Computed values

monoclinic B2 K2 S7 [C2/c], n-type carriers by HSE06+SOC => maximum power factor divided by relaxation time at 300 K 19 ×10¹⁰ W/(m K² s), maximum power factor divided by relaxation time at 600 K 33 ×10¹⁰ W/(m K² s), maximum power factor divided by relaxation time at 900 K 39 ×10¹⁰ W/(m K² s)
amorphous La95Zr5 oxide by r²SCAN+rVV10 (remark: a learned potential made the glass) => harmonic specific heat at 500 K 0.369 J g⁻¹ K⁻¹, harmonic specific heat at 600 K 0.376 J g⁻¹ K⁻¹
Fm-3m Mg2Si(110)/Fm-3m NaI(110) heterostructure, fit 2 by r²SCAN+rVV10 with HSE06 band edges => valence band offset of Mg2Si with respect to NaI 2.83 eV, conduction band offset of Mg2Si with respect to NaI -1.10 eV
CaMn2As2 [P-3m1], neutral As vacancy, As-rich by r²SCAN => E_form 4.06 eV